| crystal | symmetry | system | theory | E_surf [J m⁻²] |
|---|---|---|---|---|
| Ta3TiC4 | I4/mmm | (100) surface, 11.0 Å film | DFT-r2SCAN | 1.8 |
| tetragonal potassium magnesium hydride (K2MgH4) | I4/mmm | (001)-oriented surface, film 13.4 angstroms in thickness | DFT-r2SCAN | 0.1 |
| tetragonal Hf-Pd compound Hf5Pd3 (001) | P4/mmm | - | DFT-r2SCAN | 1.8 |
| tetragonal silver mercury indium telluride (Ag3Hg2In3Te8) | P-4 | (110)-oriented surface | DFT-r2SCAN | 0.2 |